Compound, Space group, Method, Remark, Result
Ag3Au, R-3m, EAM (force field), -, "volume of the unit cell (hexagonal axes, 12 atoms) 203.2 Å³"
niobium disulphide, P4_2/mnm, HISS, -, volume of the unit cell 119.9 Å³; number of formula units Z 2
titanium monosilicide, P4/nmm, WC, -, volume of the unit cell 59.52 Å³; number of atoms in the cell 4; volume per atom 14.88 Å³
C2F6Se, P2_1/m, r2SCAN+D3(BJ), doubtful: two programs disagree under rev-vdW-DF2, volume of the unit cell (18 atoms) 247.1 Å³